First-principles data

Os$_2$GdLaP$_2$O$_2$ [No. 99]; DFT-r2SCAN; field gradient Vzz (Gd) 11.4 ×10²¹ V/m²; field gradient's asymmetry (Gd) 0.00